{"compound": "YMn2Pd9", "space_group": "P4/mmm, No. 123", "method": "DFT (r2SCAN)", "magnetization M [Bohr magnetons per atom]": 0.00}
{"compound": "Hg2ZnF8", "space_group": "P-1, No. 2", "method": "hybrid DFT (HSE06)", "maximum absolute local magnetic moment on Hg (atomic-sphere integration) [μ_B]": 0.34, "maximum absolute local magnetic moment on F (atomic-sphere integration) [μ_B]": 0.18}
{"compound": "LiBTeO5", "space_group": "Cc, No. 9", "method": "DFT (r2SCAN)", "theoretical density [g/cm^3]": 4.82, "ΔE vs. competing phases [meV per atom]": 6, "E_coh per atom [eV atom⁻¹]": 4.80}
{"compound": "Ag2CdGeS4", "space_group": "Pna21, No. 33", "method": "DD-r²SCANH with spin-orbit coupling", "DD-r2SCANH minimum direct gap minus fundamental gap [eV]": 0.00}
{"compound": "SrCaLaBiO6", "space_group": "Pc, No. 7", "method": "DFT (r2SCAN)", "vibrational frequency with the highest IR intensity [cm⁻¹]": 334, "integrated IR intensity (strongest peak) [km/mol]": 832, "infrared intensity sum [km/mol]": 7370, "ω_LO,max [cm⁻¹]": 618}
{"compound": "V3RuRh6", "space_group": "P21/m, No. 11", "method": "DFT (r2SCAN)", "DOS at E_F [per eV per atom]": 0.73}
{"compound": "In2Ga3O6N", "space_group": "P63mc, No. 186", "method": "DFT (r2SCAN)", "formation energy from the elements [eV atom⁻¹]": -1.74}
{"compound": "P-31c Ti6O(10-10) on R-3c RhF3(01-12)", "method": "r²SCAN+rVV10 with HSE06 band edges", "remark": "this method failed a lab check: a barrier's change between two metals on one substrate", "Schottky barrier Φ_n [eV]": 0.51, "Schottky barrier Φ_p [eV]": 2.69}
{"compound": "vertical HgI2/GeBi2Te4 heterostructure of monolayers", "method": "r²SCAN+rVV10 with HSE06 band edges", "remark": "this method failed a lab check: barrier for holes", "VBO (bottom layer relative to the top layer) [eV]": 1.068}
{"compound": "Mn(N2H5)2(SO4)2", "space_group": "P-1, No. 2", "method": "r²SCAN+U+rVV10", "one-dimensional rms displacement of Mn atoms at 298 K [Å]": 0.111, "one-dimensional rms displacement of N atoms at 298 K [Å]": 0.119, "one-dimensional rms displacement of H atoms at 298 K [Å]": 0.185, "one-dimensional rms displacement of S atoms at 298 K [Å]": 0.102, "one-dimensional rms displacement of O atoms at 298 K [Å]": 0.132}
{"compound": "apatite-type Ba5Mn3O12F", "system": "(0001) face, top layer half a plane of Ba, then 3 O", "method": "r²SCAN+U", "direction-averaged surface stress (tensile positive) [N/m]": 0.2}
{"compound": "cubic ZrOS(110) on top of cubic BaSnO3(110)", "method": "r²SCAN+rVV10", "work of separation [J/m2]": 1.84, "minimum interfacial distance [Å]": 2.06, "interfacial dipole shift [eV]": 1.10}